First-principles data

With r2SCAN, we obtain for CaNdNi2 (Pmma) (remark: 4f moments left out) a magnetic moment of 0.00 μB per formula unit.